Computed values

wurtzite zinc(II) oxide (P63mc, #186), Cl-on-O substitution
functional: HSE06 hybrid DFT
remark: further charges may be stable
(+/0) donor level below the conduction band: 0.03 eV

Ba2VN3 (Cmce, #64), K-on-Ba substitution, 8f site, fractional coordinates 0, 0.06, 0.15
functional: r2SCAN with HSE06 band edges
remark: further charges may be stable
(0/-) acceptor level below the conduction band: 2.17 eV

RbZn2(HPO4)(PO4) (P-1, #2), vanadium-on-Zn substitution, on the 2i (0.31, 0.39, 0.89) site
functional: r2SCAN with HSE06 band edges
(3+/2+) triple donor level below the conduction band: 5.92 eV
(2+/+) double donor level above the valence band: 1.55 eV
(2+/+) double donor level below the conduction band: 4.40 eV
(+/0) donor level above the valence band: 3.98 eV
(+/0) donor level below the conduction band: 1.98 eV

wurtzite-stannite Cu2CdGeS4 (Pmn21), Cr on Cu's site
functional: DD-RSH-CAM
(+/0) donor level below the conduction band: 0.61 eV

fergusonite yttrium orthotantalate (C2/c, #15), Zr-on-Y substitution
functional: r2SCAN with HSE06 band edges
(+/0) donor level below the conduction band: 0.99 eV

TiGeO4 (P21/c, #14), Cr-on-Ti substitution
functional: r2SCAN with HSE06 band edges
(2+/+) double donor level below the conduction band: 3.21 eV
(+/0) donor level above the valence band: 0.92 eV
(+/0) donor level below the conduction band: 2.30 eV
(0/-) acceptor level above the valence band: 1.55 eV
(0/-) acceptor level below the conduction band: 1.67 eV

anatase TiO2 (I41/amd), Ta on Ti's site
functional: r2SCAN with HSE06 band edges
remark: further charges may be stable
(+/0) donor level below the conduction band: 0.00 eV